Q: What does HISS give for PbNi5As in P4/mmm, no. 123 (in the unit cell of Ni5GeAs)?
A: The near-Fermi-level density of states (DOS, window half-width ≈ 0.2 eV) is 0.319 states/eV per atom.